- CaAu₂AgZn₂ [P3̄m1]: BEEF-vdW min. optical phonon freq. at Γ (imag. as negative) 56.27 cm-1
- SnReTe₄ [C2/m]: rVV10 min. optical phonon freq. at Γ (imag. as negative) 38.80 cm-1
- Cd₂ZrN₂ [P3̄m1]: DFT (r2SCAN) min. optical phonon freq. at Γ (imag. as negative) 55.89 cm-1
- Hf₂TiS₆ [P3̄m1]: DFT-LDA min. optical phonon freq. at Γ (imag. as negative) 23.91 cm-1